With r²SCAN, we obtain for Fe7Ga [I4/mmm] a magnetisation of 2.18 T and a spin polarisation at Fermi level of -35 %. With r2SCAN with HSE06 band edges, we obtain for C$_\text{O}$ in CsCdP$_3$O$_9$ [Pnma] (4c site (0.29, 0.25, 0.32), most favorable growth conditions for this defect) a formation energy with Fermi level in mid gap of 4.15 eV. Calculations on Ni$_2$PtB [Pnma] with r²SCAN yield a density of 12.90 g/cm³, an energy above competing phases of -11 meV/atom, a cohesive energy of 5.56 eV/atom and a states at Fermi level of 0.54 per eV per atom. With r2SCAN+rVV10, we obtain for La$_4$Sb$_3$Se [P2/c] a states at Fermi level with spin-orbit coupling of 0.31 per eV per atom.